{"formula": "Ta₂CdO₆", "sg": "C2/m, no. 12", "xc": "r²SCAN+D3(BJ)", "volume of the unit cell (Z = 2) [Å³]": 237.6}
{"formula": "Pt₂FeCuF₁₂", "sg": "P-1, no. 2", "xc": "MACE-MPA-0 (machine-learned potential)", "volume of the unit cell [Å³]": 220.9, "number of formula units Z": 1}
{"formula": "B32 ZnLi", "xc": "LDA", "volume of the unit cell [Å³]": 211.8, "number of formula units Z": 8}
{"formula": "alpha-Zr", "sg": "P6₃/mmc, no. 194", "xc": "vdW-DF", "volume of the unit cell (2 atoms) [Å³]": 48.25}
{"formula": "PdAgMg₂Sb₂", "sg": "P-4m2, no. 115", "xc": "LDA", "volume of the unit cell (6 atoms) [Å³]": 124.9}
{"formula": "GaZr₃", "sg": "P6₃/mmc, no. 194", "xc": "HSE06", "volume of the unit cell [Å³]": 165.4, "number of atoms in the cell": 8, "volume per atom [Å³]": 20.68}
{"formula": "BiAgSF₂", "sg": "Cmcm, no. 63", "xc": "LDA", "volume of the unit cell [Å³]": 365.2, "number of formula units Z": 4}
{"formula": "InSn₃N", "sg": "Pm-3m, no. 221", "xc": "PBEsol", "volume of the unit cell [Å³]": 109.1, "number of atoms in the cell": 5, "volume per atom [Å³]": 21.82}
{"formula": "InS", "sg": "I4/mcm", "xc": "r²SCAN-L", "volume of the unit cell (Z = 8) [Å³]": 410.2, "volume per atom [Å³]": 25.64}
{"formula": "beta-AlLi", "sg": "Fd-3m, no. 227", "xc": "r2SCAN", "volume of the unit cell (Z = 8) [Å³]": 255.2, "volume per atom [Å³]": 15.95}
{"formula": "Mo2Ru", "sg": "P-3m1", "xc": "MACE-MPA-0 (machine-learned potential)", "volume of the unit cell (Z = 2) [Å³]": 90.87}
{"formula": "InZnTh₂", "sg": "Fm-3m, no. 225", "xc": "r2SCAN", "volume of the unit cell (Z = 4) [Å³]": 434.7}